First-principles data

Crystal & Symmetry & Theory & Remark & Result \\
\hline
In$_2$SeS & C2/m & r2SCAN+D3(BJ) & - & unit-cell volume 448.2 Å³; number of formula units Z 4 \\
BaSrHfZrO$_6$ & Pmmm & GGA-PBEsol & - & unit-cell volume 142.6 Å³; number of formula units Z 1 \\
Cd$_3$SSe$_2$ & R3 & GGA-PBEsol & - & unit-cell volume (hexagonal axes) 973.9 Å³; number of atoms in the cell 36 \\
Ru$_4$AlGa$_3$ & Im$\bar{3}$m & PET-OMAD-S (machine-learned potential) & - & unit-cell volume (16 atoms) 212.5 Å³ \\
hcp Al & - & SevenNet-0 (machine-learned potential) & - & unit-cell volume (2 atoms) 32.91 Å³; volume per atom 16.46 Å³ \\
ScBN$_2$ & P3m1 & PET-OMAD-S (machine-learned potential) & - & unit-cell volume 39.86 Å³; number of atoms in the cell 4; volume per atom 9.964 Å³ \\
MoW$_3$Se$_7$Te & P3m1 & r2SCAN+D3(BJ) & - & unit-cell volume 252.9 Å³; number of formula units Z 1; volume per atom 21.07 Å³ \\
thortveitite (Sc$_2$Si$_2$O$_7$) & C2/m & GGA-PBEsol & - & unit-cell volume 253.0 Å³; number of formula units Z 2 \\
Ga & Cmcm & rev-vdW-DF2 & - & unit-cell volume (4 atoms) 77.40 Å³; volume per atom 19.35 Å³ \\
AlInTe$_3$ & R3m & LDA & - & unit-cell volume (hexagonal axes) 449.3 Å³; number of formula units Z 3 \\
SrAgAs & P6$_3$/mmc & PET-MAD-S 1.6 (machine-learned potential) & - & unit-cell volume (6 atoms) 149.1 Å³ \\
Nb$_2$Ru$_3$ & I4/mmm & GGA-PBEsol & - & unit-cell volume (10 atoms) 153.0 Å³; volume per atom 15.30 Å³ \\
orthorhombic PtSi & - & PET-MAD-S 1.6 (machine-learned potential) & - & unit-cell volume (Z = 4) 121.3 Å³ \\
WVP$_2$I$_2$ & P$\bar{6}$m2 & LDA & - & unit-cell volume 121.5 Å³; number of atoms in the cell 6; volume per atom 20.24 Å³ \\
LiInBr$_2$I$_2$ & P2/m & PBE+D3(BJ) & - & unit-cell volume (6 atoms) 184.7 Å³ \\
La$_3$IrGa$_3$Si$_2$ & P$\bar{6}$2m & r²SCAN & - & unit-cell volume (Z = 1) 197.9 Å³; volume per atom 21.99 Å³ \\
CaPbO3 & Pnma & HSE06 & - & unit-cell volume 270.8 Å³; number of atoms in the cell 20; volume per atom 13.54 Å³ \\
MoCu5 & P-62m & HISS & - & unit-cell volume (Z = 1) 74.55 Å³; volume per atom 12.43 Å³ \\
SnSi$_4$ & C2/m & PET-OMat-S (machine-learned potential) & - & unit-cell volume (20 atoms) 459.8 Å³ \\
Pb$_2$Pd$_3$Ge & R$\bar{3}$m & PET-MAD-S 1.6 (machine-learned potential) & - & unit-cell volume (hexagonal axes, 18 atoms) 344.1 Å³; volume per atom 19.12 Å³ \\
PbSnZnS$_3$ & I4mm & SevenNet-0 (machine-learned potential) & - & unit-cell volume 284.1 Å³; number of atoms in the cell 12; volume per atom 23.68 Å³ \\
TaNbW$_2$ & P2/m & SG4 & - & unit-cell volume 66.05 Å³; number of formula units Z 1 \\
Pd$_4$Al$_3$Ge & R3 & r²SCAN & - & unit-cell volume (hexagonal axes, Z = 3) 349.7 Å³ \\
Mg$_3$CdMn$_2$O$_6$ & Cm & PET-OMat-S (machine-learned potential) & - & unit-cell volume 325.4 Å³; number of formula units Z 2; volume per atom 13.56 Å³ \\
CoCu$_2$ & I4/mmm & GGA-PBEsol & - & unit-cell volume 66.23 Å³; number of atoms in the cell 6; volume per atom 11.04 Å³ \\
ErFe6Al6 & Immm & GGA-PBE & - & unit-cell volume 364.0 Å³; number of formula units Z 2 \\
PbVO2H & P4/mmm & SOGGA & not the ground state; doubtful & unit-cell volume 56.13 Å³; number of atoms in the cell 5; volume per atom 11.23 Å³ \\
Sr$_2$Pd$_2$Ag & P4/mbm & PET-OMAD-S (machine-learned potential) & - & unit-cell volume 236.3 Å³; number of formula units Z 2 \\
GeSi$_7$C$_8$ & P3m1 & PET-OMAD-S (machine-learned potential) & - & unit-cell volume 168.6 Å³; number of atoms in the cell 16 \\
CdI2-type MgI2 & P-3m1 & rev-vdW-DF2 & - & unit-cell volume 102.8 Å³; number of formula units Z 1 \\
BaCa2Zn & Immm & r²SCAN & - & unit-cell volume 306.6 Å³; number of atoms in the cell 8; volume per atom 38.32 Å³ \\
Mn$_4$Fe$_3$NiGe$_4$ & Imm2 & r²SCAN & doubtful & unit-cell volume (Z = 2) 315.7 Å³; volume per atom 13.15 Å³ \\